Within the study of adsorption in HSE06+D4 (starting from r²SCAN's structures), a (010)-oriented surface of monoclinic CdZn₂O₃ [Cc, no. 9] is found to have an adsorption energy of H2O by HSE06+D4 of -1.35 eV, an adsorption energy of NH3 by HSE06+D4 of -1.37 eV and an adsorption energy of H2O less that of NH3 by HSE06+D4 of 0.02 eV. rhombohedral Y₈C₃NSe₃ [R3̄m, no. 166] was studied in r2SCAN, where its electrons per atom (filled shells, Y 4d) equals 1.8, its band centre from the Fermi level (filled shells, Y 4d) equals -2.75 eV, its electrons per atom (filled shells, C 2p) equals 3.4, its band centre from the Fermi level (filled shells, C 2p) equals -1.97 eV, its electrons per atom (filled shells, N 2p) equals 4.2 and its band centre from the Fermi level (filled shells, N 2p) equals -3.38 eV. Within r²SCAN with HSE06 band edges, the point defect Li_Sr in rhombohedral Sr₆CaZr(BO₃)₆ [R3̄, no. 148] (defect formation energy minimized over growth conditions) (remark: further charges may be stable) is found to have a formation energy with Fermi level in mid gap of 0.22 eV. monoclinic PbSn₂ZnSeS₃ [Cm, no. 8] was studied in r²SCAN+rVV10+SOC, where its energy of mixing from PbSn2ZnS4 and PbSn2ZnSe4 in the Cm structure equals -0.290 meV/atom. Within r2SCAN, CuB4O7 [Cmcm] is found to have a volume of 7.4 Å³ per atom. monoclinic Mg₂Ir₂Si [C2/c, no. 15] was studied in r2SCAN, where its field gradient Vzz (Mg) equals 1.98 ×10²¹ V/m², its field gradient's asymmetry (Mg) equals 0.96, its quadrupole coupling size (Mg) equals 9.53 MHz, its highest NQR line (Mg) equals 2.54 MHz, its field gradient Vzz (Si) equals -6.28 ×10²¹ V/m² and its field gradient's asymmetry (Si) equals 0.64. Within r²SCAN with HSE06 band edges, the point defect V_P in tetragonal MgBeSn₂P₄ [I4̄, no. 82] is found to have a transition level above valence band (+1/0) of 0.55 eV, a transition level below conduction band (+1/0) of 1.33 eV, a transition level above valence band (0/-1) of 0.96 eV and a transition level below conduction band (0/-1) of 0.91 eV. Within r2SCAN, Fe3AuO [Cmcm] is found to have a site moments (Au) of 0.07 μB and a site moments (O) of 0.23 μB. Within r²SCAN+U, monoclinic Rb₂Ni₂TeO₆ [C2/m, no. 12] (at 300 kelvin) is found to have a median free path (heat carriers) of 10 nm, a median speed (heat carriers) of 2.7 km/s and a median lifetime (heat carriers) of 3.1 ps. Within r²SCAN+U, rhombohedral FeV₃(PO₄)₆ [R3, no. 146] is found to have a site moments (Fe) of 4.09 μB. monoclinic Eu₂MgVO₆ [C2/m, no. 12] was studied in r2SCAN, where its mean Bader basin volume (Eu) equals 15.4 Å³, its mean Bader basin volume (Mg) equals 4.3 Å³, its mean Bader basin volume (V) equals 6.0 Å³ and its mean Bader basin volume (O) equals 12.1 Å³. double perovskite Ba₂ZnWO₆ (at 300 kelvin) was studied in r2SCAN, where its median free path (heat carriers) equals 10 nm, its median speed (heat carriers) equals 2.6 km/s and its median lifetime (heat carriers) equals 5.0 ps. Electrons in AgNO3 [Pbca] was studied in r²SCAN + SOC, where its Seebeck coefficient at 600 K (doping 1e+18 per cm³) equals -655 μV/K, its Seebeck coefficient at 600 K (doping 1e+19 per cm³) equals -458 μV/K, its Seebeck coefficient at 600 K (doping 1e+20 per cm³) equals -266 μV/K and its Seebeck coefficient at 600 K (doping 1e+21 per cm³) equals -113 μV/K. The point defect V_Ge in hexagonal Y₃CuGeSe₇ [P6₃, no. 173] was studied in HSE06, where its transition level above valence band (-2/-4) equals 1.50 eV and its transition level below conduction band (-2/-4) equals 0.56 eV. Within r²SCAN+DMFT at 600 K with a fixed double counting, paramagnetic, orthorhombic La₂MnN₄ [Pnma, no. 62] (double counting: fixed, bands: r2scan, kelvin: 600) is found to have a paramagnet's gap by DMFT of 0.0 eV, a paramagnet's largest lasting local moment along one axis by DMFT of 0.59 μB and a largest instantaneous local moment along one axis by DMFT of 1.86 μB. Within SOGGA, tetragonal MoCo₂ [I4₁/amd, no. 141] is found to have a density of states within about 0.4 eV of the Fermi level of 1.216 states/eV per atom.